[BEEF-vdW] copper thallium oxide (CuTlO2) (space group R-3m, rhombohedral): lowest optical phonon at the zone centre (negative if imaginary) = 99.74 cm⁻¹
[r²SCAN with HSE06 band edges] monoclinic Ga2S3, F_S defect, 4a position (0.2, 0.09, 0.63), optimal growth conditions for forming this defect: formation energy with Fermi level in mid gap = 0.83 eV
[DFT (r2SCAN)] TiTa2P (space group Cmcm): elastic constant (C44) = 111 GPa, elastic constant (C55) = 123 GPa, elastic constant (C66) = 64.2 GPa
[DFT (r2SCAN)] intermetallic Y4NiIr2 (space group R-3m, rhombohedral): reflectance (450 nm) = 39 %, reflectance (550 nm) = 48 %, reflectance (633 nm) = 53 %, reflectance (650 nm) = 54 %
[DFT (r2SCAN)] intermetallic LaMg12 (space group I4/mmm, tetragonal): shear modulus = 30.9 GPa, Young's modulus = 73.8 GPa, Poisson ratio = 0.19, density = 2.27 g/cm³, hydrostatic bulk modulus = 40.1 GPa, universal anisotropy index = 0.19
[DFT (r2SCAN)] LaCuZr2N4 (space group Cmcm), (130) surface, ending in half a plane of Cu over LaN, from the bulk band edges: surface electron affinity = 2.9 eV
[DFT (r2SCAN)] intermetallic BaMg2Ag (space group Cmcm, orthorhombic): elastic constant (C11) = 49.1 GPa, elastic constant (C12) = 20.3 GPa, elastic constant (C13) = 26.2 GPa, elastic constant (C22) = 32.1 GPa, elastic constant (C23) = 13.2 GPa, elastic constant (C33) = 52.8 GPa
[r²SCAN+rVV10 with HSE06 band edges] C11H10Cu2I2N2S (space group P-1, triclinic), O_N defect, Wyckoff 2i, at 0.13 0.42 0.38 in direct coordinates (remark: further charges may be stable): transition level above valence band (0/-1) = 2.70 eV, transition level below conduction band (0/-1) = 0.08 eV
[DFT (r2SCAN)] intermetallic EuPd2Sn2 (space group P4/nmm, tetragonal): calculated band gap with spin-orbit coupling = 0.00 eV
[hybrid DFT (HSE06)] SnGeBi4Se8 (space group R3m, rhombohedral): calculated smallest direct gap = 1.012 eV, median energy of the optical transitions = 2.948 eV
[r²SCAN+SOC] potassium zinc chloride (K2ZnCl4) (space group Pnma, orthorhombic): r2SCAN gap with the coupling = 5.21 eV
[r²SCAN+rVV10] C17H12F3NO2 (space group P-1, triclinic): energy above hull = 285 meV/atom, cohesive energy = 5.21 eV/atom, density = 1.58 g/cm³
[r²SCAN+U] ScCrTeO6 (space group P-31c, trigonal): density = 5.28 g/cm³, energy above competing phases = 21 meV/atom
[optB86b-vdW] ZnGaSnSb3 (space group Imm2) (remark: doubtful: it includes the strain energy of another functional's geometry): formation energy = 0.0 eV/atom
[DFT (r2SCAN)] La5InAl5 (space group P-6m2) (remark: metallic, and in good metals electrons carry most of the heat): electronic thermal conductivity by Wiedemann Franz at 300 K = 5.2 W/(m K), bulk over shear modulus = 1.78, longitudinal sound speed = 4.27 km/s, transverse sound speed = 2.42 km/s, mean sound speed = 2.69 km/s, Debye temperature = 269 K, minimum lattice thermal conductivity = 0.57 W/(m K)
[r²SCAN+rVV10] a-Hf0.64La0.36O1.149N0.447 (remark: a learned potential made the glass): electronic dielectric constant = 5.09, static dielectric constant = 24.4
[EAM (force field)] intermetallic Mo5PtAl2 (space group P-4m2, tetragonal): lowest optical phonon at the zone centre (negative if imaginary) = 104.9 cm⁻¹
[DFT (r2SCAN)] AgZn8Ga6 (space group R-3): permittivity at 633 nm (ε1) = -41, permittivity at 633 nm (ε2) = 29
[HSE06+SOC] strontium yttrium gold selenide (SrYAuSe3) (space group P21/m, monoclinic): undoped Seebeck coefficient (600 K) = -233 μV/K, undoped Seebeck coefficient (900 K) = -188 μV/K
[DFT (r2SCAN)] amorphous In35Sn27Ge23Zn15 oxide (remark: a learned potential made the glass): static dielectric constant = 13.243
[r²SCAN+rVV10] C2H8NO5P (space group P21/c, monoclinic): mean Bader basin volume (C) = 7.6 Å³, mean Bader basin volume (H) = 3.1 Å³, mean Bader basin volume (P) = 3.5 Å³, mean Bader basin volume (O) = 17.0 Å³, mean Bader basin volume (N) = 15.9 Å³
[DFT (r2SCAN)] intermetallic HfZr2 (space group P6/mmm, hexagonal): shear modulus = 59.7 GPa, Young's modulus = 150 GPa, Poisson ratio = 0.26, density = 8.82 g/cm³, hydrostatic bulk modulus = 103 GPa, universal anisotropy index = 0.27
[r²SCAN+D4] molybdenum sulfide (MoS2) (space group P-6m2, hexagonal): magnetic moment = 0.0 μB/atom
[hybrid DFT (HSE06)] RbSn2Br5 (space group I4/mcm), (101) surface, ending in half a plane of Br over Br and Sn, from the bulk band edges: surface electron affinity = 3.7 eV
[LDA+U] silver zinc lead sulfide (Ag2ZnPbS4) (space group I-4, tetragonal), under biaxial strain of -1% in the (001) plane: calculated band gap = 0.0 eV
[DFT (r2SCAN)] D023 MnPd3, (116)-oriented surface: surface energy = 1.7 J/m2
[hybrid DFT (HSE06)] Li2MoOF5 (space group Cm): formation energy = -2.8 eV/atom
[hybrid DFT (HSE06)] WMo3Se2S6 (space group P-6m2, hexagonal): calculated least direct gap = 1.06 eV, calculated band gap with spin-orbit coupling = 0.77 eV, calculated least direct gap with spin-orbit coupling = 0.77 eV
[DFT (r2SCAN)] intermetallic BaSrIn (space group C2/m, monoclinic): site moments (In) = 0.05 μB
[DFT (r2SCAN)] intermetallic Ba2Pt4AuIn3 (space group P-4m2, tetragonal): unscreened plasma energy of free electrons = 4.26 eV, least unscreened plasma energy over polarisations = 2.79 eV, lowest plasmon = 10.42 eV, plasmonic quality −ε1/ε2 at 633 nm = 0.42, sunlight absorbed by an opaque piece = 39 %, daylight through a 10 nm film = 37 %
[DFT (r2SCAN)] lanthanum gold oxide (La4Au2O) (space group Cmce, orthorhombic): permittivity at 633 nm (ε1) = -5.6, permittivity at 633 nm (ε2) = 15
[hybrid DFT (HSE06)] CrH2Cl6 (space group C2/c, monoclinic): calculated least direct gap = 1.15 eV